| Formula | Functional | Remark | Result |
|---|---|---|---|
| a-(SiO2)0.73(GeO2)0.27 | r2SCAN+rVV10 | a learned potential made the glass; the cells have voids | harmonic heat capacity (100 K) 0.242 J/(g K); harmonic heat capacity (150 K) 0.371 J/(g K); harmonic heat capacity (200 K) 0.478 J/(g K); harmonic heat capacity (250 K) 0.566 J/(g K); harmonic heat capacity (300 K) 0.641 J/(g K); harmonic heat capacity (400 K) 0.752 J/(g K) |
| amorphous In58Sn26W16 oxide | r2SCAN+rVV10 | a learned potential made the glass | harmonic heat capacity (500 K) 0.409 J/(g K); harmonic heat capacity (600 K) 0.422 J/(g K) |
| amorphous As34Ge30Te36 | r2SCAN+rVV10 | a learned potential made the glass | harmonic heat capacity (500 K) 0.263 J/(g K); harmonic heat capacity (600 K) 0.265 J/(g K) |
| a-Si0.84Mg0.16O0.754N0.724 | r2SCAN+rVV10 | a learned potential made the glass | harmonic heat capacity (100 K) 0.213 J/(g K); harmonic heat capacity (150 K) 0.371 J/(g K); harmonic heat capacity (200 K) 0.511 J/(g K); harmonic heat capacity (250 K) 0.631 J/(g K); harmonic heat capacity (300 K) 0.731 J/(g K); harmonic heat capacity (400 K) 0.880 J/(g K) |